First-principles data

At the r2SCAN meta-GGA level, Ba2PdPaO6 in P4/mmm shows a colour parameter L* of 47, a CIELAB a* of 22, a color parameter b* of 17 and a colour coordinate C* (CIELAB) of 28.
At the r2SCAN meta-GGA level, Cs2InSb in P2_1/m (uniaxial [010] strain of +1%) shows a theoretical band gap of 0.5 eV.
At the r2SCAN+U level, TiVMoO6 in P4_2nm shows a theoretical band gap of 0.6 eV.
According to r2SCAN+rVV10, ThRhPd2 in P4/mmm (spin-restricted) has a ρ_calc of 12.77 g cm⁻³, an energy of cohesion of 6.14 eV per atom and a density of states at the Fermi level of 0.37 per eV per atom.
According to MS0, Zr5TiN6 in P-6 has an average DOS within approximately ±0.4 eV of the Fermi level of 0.521 states/eV per atom and a ΔH_mix relative to TiN (P-62m) and ZrN (P-62m) of 24.70 meV atom⁻¹.
According to r2SCAN + SOC, InGa2AlS6 in C2/c has an intrinsic conductivity normalised by the scattering time τ along the axis of highest σ at 900 K of 0.00029 ×10¹⁸ per Ω m s, an intrinsic conductivity per relaxation time σ/τ at 900 K along the second most conductive axis of 0.00024 ×10¹⁸ per Ω m s and an undoped electrical conductivity normalised by relaxation time τ (third principal axis, 900 K) of 0.00019 ×10¹⁸ per Ω m s.
At the r2SCAN+U+rVV10 shifted to the HSE06 gap level, RbLiMoCl6 in C2 shows a theoretical energy difference ΔE (absorption onset minus band gap) of 0.12 eV, a threshold energy for direct absorption of 10 per micrometer of 3.10 eV, an optical absorption coefficient for vertical transitions at a wavelength of 589 nm of 0.00 per μm and an ideal solar conversion efficiency of a 0.5 micron thick PV cell without phonon-assisted absorption of 18.2 %.
At the r2SCAN meta-GGA level, SrMg2Sb2 in P-3m1 shows a magnetic moment of 0.0 μB per atom.
According to r2SCAN+rVV10, KLiIrCl6 in P-31c has an E_hull of 49 meV atom⁻¹, an energy of cohesion of 3.35 eV per atom, a ρ_calc of 3.23 g cm⁻³, a formation energy with SOC of -1.375 eV per atom and a cohesive energy including spin-orbit coupling of 3.27 eV per atom.
At the HSE06 hybrid DFT level, BaSrCu4O6 in C2/m shows a bulk modulus K of 97 GPa.
At the r2SCAN meta-GGA level, BaAg2ZnF8 in P-1 shows a ratio of bulk to shear moduli (K/G) of 2.51, a longitudinal wave velocity of 3.82 km/s, a shear sound velocity of 1.95 km/s, an average sound speed v_avg of 2.18 km/s, a characteristic Debye temperature Θ of 262 K and a minimum lattice thermal conductivity of 0.70 W m-1 K-1.
According to r2SCAN meta-GGA, Br_i in PtO in P4_2/mmc (remark: with the framework broken) has a Br–host binding energy for a single guest atom of -3.81 eV.